compound, symmetry, theory, remark, result
HfTeSe, P3m1, r2SCAN meta-GGA, -, unit-cell volume (Z = 1) 88.71 Å³
langasite-type Ba3Ga3Si2NbO14, -, DFT (PBEsol), -, unit-cell volume (Z = 1) 327.4 Å³
V12PbAs3, Fm-3, PET-MAD-S 1.6 (machine-learned potential), -, unit-cell volume 871.3 Å³; number of atoms in the cell 64; volume per atom 13.61 Å³
Co6RhIr3, P3m1, MACE-MPA-0 (machine-learned potential), -, unit-cell volume (10 atoms) 126.1 Å³
L21 SnNi2Sc, -, DFT (PBEsol), -, unit-cell volume 235.7 Å³; number of atoms in the cell 16
Mo5SiP2, I4/mcm, r2SCAN meta-GGA, -, unit-cell volume (32 atoms) 445.4 Å³; volume per atom 13.92 Å³
Ca3SiO4I2, P-1, r²SCAN+rVV10, -, unit-cell volume 399.2 Å³; number of formula units Z 2; volume per atom 19.96 Å³
Co4Ca4B3C, I4mm, r2SCAN meta-GGA, -, unit-cell volume (Z = 2) 400.3 Å³; volume per atom 16.68 Å³
Nb4VN6, P6322, r2SCAN meta-GGA, -, unit-cell volume 237.4 Å³; number of atoms in the cell 22
FePb2Se2Te, P3m1, DFT (PBEsol), -, unit-cell volume (Z = 1) 152.5 Å³
Al15Ag2NiCo3, Cm, MACE-MPA-0 (machine-learned potential), -, unit-cell volume (Z = 2) 625.6 Å³
Al2Pd3Ca, P6/mmm, HSE06 hybrid DFT, -, unit-cell volume 106.9 Å³; number of atoms in the cell 6
Ge3Si3C2, P3m1, PET-OMat-S (machine-learned potential), -, unit-cell volume 125.6 Å³; number of formula units Z 1
AlNd2Ge6, C2/m, r2SCAN meta-GGA, -, unit-cell volume 763.2 Å³; number of formula units Z 4
SnAu2InAg, P3m1, revPBE, -, unit-cell volume 117.1 Å³; number of atoms in the cell 5
Te5O4F22, I4/mmm, r²SCAN+rVV10, -, unit-cell volume 1198 Å³; number of formula units Z 2
chalcopyrite Ga2PAs, -, PET-OMat-S (machine-learned potential), -, unit-cell volume 356.2 Å³; number of formula units Z 4; volume per atom 22.26 Å³
ordered Hf1.25Zr0.75S, Cm, HSE12s, -, unit-cell volume (24 atoms) 469.7 Å³
Sc5AsSe4, Immm, DFT (PBEsol), -, unit-cell volume (20 atoms) 393.5 Å³; volume per atom 19.67 Å³
CoPTe, Pmn21, PET-OMat-S (machine-learned potential), -, unit-cell volume 103.0 Å³; number of atoms in the cell 6; volume per atom 17.17 Å³
FeRuBa2S6, Fm-3m, r2SCAN meta-GGA, doubtful, unit-cell volume 881.4 Å³; number of atoms in the cell 40
Co16Ca3LiO32, P1, r²SCAN+U, -, unit-cell volume 1187 Å³; number of formula units Z 2; volume per atom 11.41 Å³
CrMo2Hf, P2/m, DFT (PBEsol), -, unit-cell volume 61.70 Å³; number of formula units Z 1; volume per atom 15.43 Å³
Sn3In5AuPd3, Cm, HSE06 hybrid DFT, -, unit-cell volume 541.1 Å³; number of atoms in the cell 24; volume per atom 22.54 Å³
Ti2Co2SnSb, P-4m2, r2SCAN meta-GGA, -, unit-cell volume 102.1 Å³; number of atoms in the cell 6; volume per atom 17.01 Å³
SnLi7, Fm-3m, DFT (PBE), -, unit-cell volume 598.1 Å³; number of atoms in the cell 32
Sn4Li5Na, R3m, r2SCAN meta-GGA, -, unit-cell volume (hexagonal axes) 668.4 Å³; number of formula units Z 3
Al3BAs4, Pmm2, DFT-LDA, -, unit-cell volume 159.2 Å³; number of atoms in the cell 8; volume per atom 19.90 Å³
In5BiS2Se2Te5, Cm, r²SCAN+D3(BJ), -, unit-cell volume (Z = 2) 897.5 Å³
Al3YIn2N6, Cm, DFT (PBEsol), -, unit-cell volume 314.8 Å³; number of atoms in the cell 24
ZrAuGa, P63mc, rSCAN, -, unit-cell volume 111.4 Å³; number of formula units Z 2
Y2LuAs3, P-3m1, r2SCAN meta-GGA, -, unit-cell volume (6 atoms) 144.5 Å³